First-principles data

Task: estimate the r²SCAN+U+rVV10 result for C₁₄H₂₈CoN₂O₁₂ [P1̄].
Answer: net magnetic moment 3.00 μB/formula unit

Task: estimate the r²SCAN+rVV10 result for InAlF4 [P-421m].
Answer: magnetic moment per formula unit 0.00 μB

Task: estimate the r2SCAN result for TaMo₂S₆ [Cm].
Answer: total spin moment 0.00 μB per formula unit

Task: estimate the r²SCAN+rVV10 result for SrCl2 [P-421m].
Answer: magnetic moment 0.00 μB/formula unit

Q: What does PBE+U give for LiGdGe₂O₆ [C2/c] (remark: another spin order may be lower)?
A: The net magnetic moment is 7.0 μB/formula unit.

Task: estimate the r2SCAN result for BaYbHf₂O₆ [Pmn2₁].
Answer: net magnetic moment 0.00 μB/formula unit

Task: estimate the HSE06+D3 result for KBr₃ [R3̄m].
Answer: magnetic moment per formula unit 0.00 μB

Task: estimate the r2SCAN result for Ge₃SeS₂ [Cmc2₁].
Answer: total spin moment 0.00 μB/formula unit